Simulation summary

DFT-r2SCAN gives PbGe$_{2}$Si$_{5}$ (space group Pmm2) (at 2 GPa) a longest distance from Ge to its first shell of neighbours of 2.405 Å and a change in volume of -2.417 %.

DFT-r2SCAN predicts that PbGe$_{3}$Si (space group Imm2) (uniaxially strained by +1.5% along [010]) has a longest distance from Ge to its first shell of neighbours of 2.682 Å and a mean transverse strain of -0.381 %.